SrAlSiN3 (space group P21); a search for surface states (r²SCAN) (remark: may differ on a face or cut of like energy); calculated intrusion of empty surface bands into the bulk gap: 1.22 eV; calculated energy by which filled surface states extend into the bandgap: 0.00 eV; calculated part of the energy gap Eg taken up by surface states: 1.22 eV
Ga2GeSe (space group I-42d); a search for surface states (r²SCAN); calculated intrusion of empty surface bands into the bulk gap: 0.00 eV; calculated energy by which filled surface states extend into the bandgap: 0.03 eV; calculated part of the energy gap Eg taken up by surface states: 0.03 eV